DFT results

compound	space group	method	result
Sn2ZrHfO6	R3m	MACE-MPA-0 (machine-learned potential)	cell volume V (hexagonal axes) 455.7 Å³; number of atoms in the cell 30
MnP-type PtGe	Pnma	r2SCAN0	unit-cell volume 128.0 Å³; number of atoms in the cell 8; volume per atom 16.00 Å³
tetragonal MgHf2Sn	P4/mmm	optB86b-vdW	unit cell volume (4 atoms) 83.90 Å³; volume per atom 20.98 Å³
trigonal PtTe5	P-3m1	r2SCAN+rVV10	unit cell volume 171.4 Å³; number of atoms in the cell 6; volume per atom 28.57 Å³
Zn2Al2Se3Te2	P-3m1	rVV10	unit-cell volume 236.3 Å³; number of formula units Z 1
orthorhombic HfAgSn2	Pmma	r2SCAN	unit cell volume (80 atoms) 1708 Å³
hexagonal Ga2SeS	P-6m2	LDA	volume of the conventional unit cell 176.3 Å³; number of formula units Z 2
triclinic Sr2Bi4Ti5O18	P1	r2SCAN+rVV10	volume of the conventional unit cell 723.3 Å³; number of atoms in the cell 58; volume per atom 12.47 Å³
orthorhombic La2In3N5	Pmn2_1	r2SCAN	volume of the unit cell (40 atoms) 678.0 Å³; volume per atom 16.95 Å³
Ag7Cd	Fmmm	PET-OMAD-S (machine-learned potential)	unit cell volume 542.9 Å³; number of formula units Z 4; volume per atom 16.96 Å³
trigonal LiScTe2	P-3m1	r2SCAN	conventional cell volume 104.1 Å³; number of formula units Z 1
monoclinic HgPbZn3S3Te2	Cm	r2SCAN	volume of the conventional unit cell (20 atoms) 529.1 Å³
MoSe3	Imma	HISS	conventional cell volume 355.1 Å³; number of atoms in the cell 16
tetragonal ordered Ga0.8Al0.2Sb	I-4	r2SCAN	cell volume V (20 atoms) 579.3 Å³
TiNiGe	P-62m	r2SCAN+rVV10	volume of the conventional unit cell (9 atoms) 122.3 Å³
Rb2K2LiAgAs2	P-1	PBEsol	conventional cell volume 245.8 Å³; number of formula units Z 1
orthorhombic Y3Cu4Si4	Immm	r2SCAN	volume of the conventional unit cell (Z = 2) 367.8 Å³; volume per atom 16.72 Å³
trigonal V2TiSiC4	P3m1	PBEsol	unit cell volume 90.76 Å³; number of formula units Z 1
orthorhombic TiTaNi2Al2Si2	Pmm2	LDA	conventional cell volume 105.4 Å³; number of formula units Z 1
orthorhombic Li3NpO5	Cmcm	r2SCAN+rVV10	volume of the unit cell 439.6 Å³; number of atoms in the cell 36
Nb8W2Mo	C2/m	MACE-MPA-0 (machine-learned potential)	unit cell volume (22 atoms) 385.7 Å³
orthorhombic SnSi2O6	C222	BLYP	unit cell volume 303.4 Å³; number of atoms in the cell 18; volume per atom 16.86 Å³
orthorhombic Cd2SO	Pmc2_1	PET-MAD-S 1.6 (machine-learned potential)	unit cell volume (Z = 2) 161.0 Å³
rhombohedral KLi2Sb	R-3m	mBEEF	unit-cell volume (hexagonal axes, Z = 3) 330.0 Å³
orthorhombic CaSiN2	Pna2_1	r2SCAN	unit cell volume (16 atoms) 197.9 Å³
InAl3Sb3As	P3m1	PBEsol	cell volume V 230.4 Å³; number of formula units Z 1; volume per atom 28.80 Å³
monoclinic Ga2O3	-	MACE-MPA-0 (machine-learned potential)	unit cell volume (20 atoms) 218.6 Å³
trigonal CsGdMo2O8	P-3m1	PBE	volume of the conventional unit cell (Z = 1) 274.7 Å³; volume per atom 22.89 Å³
Gd3GeSi	Cmmm	PBE+U	conventional cell volume (Z = 4) 499.6 Å³
tetragonal Fe2Co	I4/mmm	r2SCAN	conventional cell volume 69.07 Å³; number of atoms in the cell 6; volume per atom 11.51 Å³
orthorhombic In3Ga3As2P4	Pmm2	PET-OMAD-S (machine-learned potential)	unit cell volume 282.6 Å³; number of atoms in the cell 12
LaAlLu2O6	Amm2	PBE	conventional cell volume (20 atoms) 262.1 Å³